Simulation summary

With HSE, we obtain for Li4O6OsSc (C2) a calculated minimum direct energy gap of 2.90 eV.
With r²SCAN, we obtain for LaRu4Sc5 (P4/mmm) a real part of the relative permittivity at 633 nm of 1.5 and an imaginary permittivity ε″ at 633 nm of 14.